monoclinic K₂CN₂ in No. 12 / optB86b-vdW / unit cell volume (Z = 2): 176.7 Å³ / volume per atom: 17.67 Å³
Fe3Co3Ga2C in P4mm / GGA-PBE / unit cell volume (9 atoms): 100.6 Å³
InGaTe5 in I-4 / r2SCAN+rVV10 / unit cell volume (14 atoms): 461.4 Å³
CsBiO2 in C2/c / r2SCANh / unit cell volume: 390.1 Å³ / number of atoms in the cell: 16 / volume per atom: 24.38 Å³
rhombohedral W₅Mo₂ in No. 166 / EAM (force field) / unit cell volume (hexagonal axes, 21 atoms): 333.7 Å³
hexagonal InPdPtPr in No. 186 / GGA-PBEsol / unit cell volume (Z = 2): 163.4 Å³ / volume per atom: 20.42 Å³
ZnSnO3 in R-3c / r²SCAN / unit cell volume (hexagonal axes): 342.3 Å³ / number of formula units Z: 6
Y12O11(O2)7 in P1 / r2SCAN+rVV10 / unit cell volume: 471.0 Å³ / number of atoms in the cell: 37
orthorhombic KCuCO₃F in No. 26 / r²SCAN / unit cell volume (14 atoms): 179.9 Å³
tetragonal PbLi₂PSb in No. 99 / PET-MAD-S 1.6 (machine-learned potential) / unit cell volume: 117.2 Å³ / number of atoms in the cell: 5
rhombohedral ZnCN₂ in No. 166 / rSCAN / unit cell volume (hexagonal axes, 12 atoms): 126.6 Å³
tetragonal NaK₃O₂ in No. 132 / r²SCAN / unit cell volume: 252.7 Å³ / number of formula units Z: 2
tetragonal Bi₂Pt₈Te in No. 123 / SevenNet-0 (machine-learned potential) / unit cell volume: 207.3 Å³ / number of formula units Z: 1
monoclinic GaAlIn₃Y₃N₈ in No. 8 / r²SCAN / unit cell volume (Z = 2): 404.0 Å³
rhombohedral BiScS₃ in No. 161 / GGA-PBEsol / unit cell volume (hexagonal axes): 699.8 Å³ / number of atoms in the cell: 30
rhombohedral PbNb₄C₂ in No. 166 / PET-MAD-S 1.6 (machine-learned potential) / unit cell volume (hexagonal axes, 21 atoms): 326.2 Å³
orthorhombic Li₂SiO₃ in No. 36 / B3LYP / unit cell volume: 239.0 Å³ / number of formula units Z: 4
Ir3Ge7 in Im-3m / r²SCAN / unit cell volume (Z = 4): 659.6 Å³
tetragonal AlTa₈ in No. 139 / r2SCAN+D4 / unit cell volume: 319.5 Å³ / number of formula units Z: 2 / volume per atom: 17.75 Å³
monoclinic C₅H₆CdCl₃N₃O₂ in No. 15 / r2SCAN+rVV10 / unit cell volume: 2059 Å³ / number of formula units Z: 8
trigonal Zn₂MgO₃ in No. 156 / r²SCAN / unit cell volume: 70.83 Å³ / number of atoms in the cell: 6
cubic TiC / WC / unit cell volume (8 atoms): 79.92 Å³ / volume per atom: 9.990 Å³
tetragonal GaAlTe₂ in No. 123 / OFR2 / unit cell volume: 97.22 Å³ / number of atoms in the cell: 4 / volume per atom: 24.30 Å³
orthorhombic perovskite ZrSrO₃ in No. 62 / optB88-vdW / unit cell volume: 279.8 Å³ / number of formula units Z: 4